Computed values

[PBEsol] BaZnO2 [P4/nmm]: unit cell volume = 118.6 Å³, number of formula units Z = 2
[PBEsol] tetragonal HfLaMg6 [P4/mmm]: cell volume = 187.6 Å³, number of formula units Z = 1